{"formula": "Cu2HgGeTe2Se2", "sg": "C2, monoclinic", "xc": "HSE06 with spin–orbit coupling", "smallest eigenvalue of the electron effective-mass tensor [m₀]": 0.068, "maximum electron effective mass m*e,max over all directions [m₀]": 0.074, "electron DOS effective mass [m₀]": 0.060, "conduction band effective density of states Nc at 300 K [cm^-3]": 3.7e+17, "effective mass of a hole (m*h) [m₀]": 0.36, "mh* in the lightest direction [m₀]": 0.20}